Simulation summary

Compound, Space group, Case, Theory, Result
Ba4Sb2N, #139, -, r²SCAN+SOC, magnetic anisotropy energy 0.085 meV per magnetic atom
Hf2FeRh, #225, -, DFT-r2SCAN, reflectance (450 nm) 47 %; reflectance (550 nm) 54 %; reflectance (633 nm) 53 %; reflectance (650 nm) 52 %
L12 Mn3Ir, #221, -, r²SCAN+SOC, magnetic anisotropy constant 13.8 MJ/m³; magnetic anisotropy energy 1.6 meV per magnetic atom; magnetic anisotropy field 45 T; magnetic hardness parameter 5.37; bound on the energy product 120 kJ/m³; spin magnetisation 0.78 T
YScZr2N4, #166, spin-orbit: if heavy, isotropic Eliashberg theory in r²SCAN, "superconducting temperature by isotropic Eliashberg theory in r2SCAN, with any correction for spin-orbit coupling 2.0 K"
TlHCl2, #140, -, r²SCAN+rVV10, electron density of states mass 0.38 m_e; effective density of conduction states at 300 K 5.9e+18 per cm³; distance to the next conduction band 1.62 eV; hole mass 0.69 m_e; hole density of states mass 0.68 m_e; effective density of valence states at 300 K 1.4e+19 per cm³
ZnNiCoO(PO4)2, Pnma, -, r²SCAN+U, energy above hull 104 meV/atom; density 4.10 g/cm³
Cu2HgGeTe2Se2, C2, "F on Te's site, in the growth that favours it most", r²SCAN+rVV10 with HSE06 band edges, formation energy with Fermi level at valence band top (charge +1) 1.07 eV; formation energy with Fermi level at valence band top (charge 0) 1.49 eV; formation energy with Fermi level at valence band top (charge -1) 2.28 eV
TeS2, #5, "isolated sheet, 2 layers thick", r²SCAN+D3(BJ), cleavage energy 0.3 J/m2
NiGaSb, F-43m, 121Sb Mössbauer spectrum, DFT-r2SCAN, isomer shift against InSb (Sb) 0.37 mm/s; quadrupole coupling (Sb) 0.00 mm/s
wolframite-type NiMoO4, -, [010] axis strained uniaxially by -0.8%, PBEsol+U+SOC, magnetic moment 0.3 μB/atom
Bi2AsS2, C2/m, holes, HSE06+SOC, Seebeck coefficient at 900 K (doping 1e+18 per cm³) -26 μV/K; Seebeck coefficient at 900 K (doping 1e+19 per cm³) 17 μV/K; Seebeck coefficient at 900 K (doping 1e+20 per cm³) 110 μV/K
Ba3(BO3)P, #194, "O_P, optimal growth conditions for forming the defect", r²SCAN with HSE06 band edges, formation energy with Fermi level in mid gap 1.41 eV